Compound  Space group  Method  Remark  Result
rhombohedral InAg2Sb  R-3m  hybrid DFT (HSE06)  doubtful: it relaxed to a cell whose proportions differ from the given one's by over 8%  unit cell volume (hexagonal axes) 269.2 Å³; number of atoms in the cell 12; volume per atom 22.44 Å³
CoPd  Pm-3m  DFT (PBEsol)  -  unit cell volume (2 atoms) 25.69 Å³; volume per atom 12.85 Å³
orthorhombic Ta2WMoP4  Amm2  PET-OMat-S (machine-learned potential)  -  unit cell volume 243.7 Å³; number of formula units Z 2
w-boron nitride  P63mc  DFT (PBE)  -  unit cell volume (4 atoms) 23.84 Å³; volume per atom 5.961 Å³
Cu8Ga  I4/mmm  DFT (PBEsol)  -  unit cell volume 209.3 Å³; number of atoms in the cell 18
rhombohedral CaNiSi2  R-3m  PET-OMat-S (machine-learned potential)  -  unit cell volume (hexagonal axes, 12 atoms) 211.1 Å³; volume per atom 17.59 Å³
Al7P2BiSb4  R3m  DFT (r2SCAN)  -  unit cell volume (hexagonal axes, 42 atoms) 1139 Å³; volume per atom 27.11 Å³
TaMo5  P-3m1  hybrid DFT (HSE06)  -  unit cell volume (6 atoms) 94.72 Å³; volume per atom 15.79 Å³